Within r²SCAN+SOC, Ni6AlGe (P4/mmm) is found to have a spin-only saturation magnetization μ₀M_s of 0.17 T. Within r²SCAN+SOC, GaRh$_6$Ni (C2/m, #12) is found to have a spin-only saturation magnetization μ₀M_s of 0.17 T. Within r²SCAN+SOC, Y3FeB7 (Cmcm) is found to have a spin-only saturation magnetization μ₀M_s of 0.05 T. VRh2Au2 (I4/mmm) was studied in r²SCAN+SOC, where its spin-only saturation magnetization μ₀M_s equals 0.13 T.